Simulation summary

NaBa2O (space group Cmme) | r²SCAN+rVV10 | density of states at the Fermi level 0.49 per eV per atom
Y11Mg9Cu4 (space group Cmmm) | r2SCAN | density of states at the Fermi level 0.83 per eV per atom
Tl2FeRhO6 (space group R3) | r²SCAN+U | density of states at the Fermi level 0.025 per eV per atom
Mg2NiIr3Sn4 (space group P-4m2) | r2SCAN | density of states at the Fermi level 0.40 per eV per atom
Rb4NaCr3Br12 (space group Im-3m) | r²SCAN+U+rVV10 | density of states at the Fermi level 0.077 per eV per atom
Ba2Al2Ge3 (space group C2/m) | r2SCAN | density of states at the Fermi level 0.39 per eV per atom
Ca3CeV4O12 (space group Pm) | r²SCAN+U | density of states at the Fermi level 0.18 per eV per atom
La4IrSn (space group P21/m) | r2SCAN | density of states at the Fermi level 0.72 per eV per atom
Rb2PaW3O12 (space group R-3m) | r2SCAN | density of states at the Fermi level 0.35 per eV per atom
Zr2Nb4Ge3C3 (space group C2/c) | r2SCAN | density of states at the Fermi level 0.48 per eV per atom
La4Rh2Sn (space group Cc) | r2SCAN | density of states at the Fermi level 0.67 per eV per atom
Sr3Mg2Zn9 (space group Immm) | r2SCAN | density of states at the Fermi level 0.40 per eV per atom
Ti2NbMn2 (space group Cmcm) | r2SCAN | density of states at the Fermi level 0.56 per eV per atom
BaLa2In2 (space group P4/mbm) | r2SCAN | density of states at the Fermi level 1.06 per eV per atom
YNiCu2 (space group Cmcm) | r2SCAN | density of states at the Fermi level 0.46 per eV per atom
Ca4LaS5 (space group I4/mmm) | r2SCAN | density of states at the Fermi level 0.16 per eV per atom
La2CoInSn (space group P4/mmm) | r2SCAN | density of states at the Fermi level 0.58 per eV per atom
SrRh6Ge3Si (space group P-6m2) | r2SCAN | density of states at the Fermi level 0.39 per eV per atom
Sc5Si2Sb2 (space group Cmce) | r2SCAN | density of states at the Fermi level 0.72 per eV per atom
CaYNi8C2 (space group P6/mmm) | r2SCAN | density of states at the Fermi level 0.78 per eV per atom
Ba2Ga7Al (space group P-4m2) | r2SCAN | density of states at the Fermi level 0.23 per eV per atom
Pt4Cu3Ga (space group P4/mmm) | r2SCAN | density of states at the Fermi level 0.18 per eV per atom
Mg6PdSn2 (space group P-62m) | r2SCAN | density of states at the Fermi level 0.34 per eV per atom
FrAm2Cl8 (space group C2/m) | r²SCAN+rVV10 | density of states at the Fermi level 0.64 per eV per atom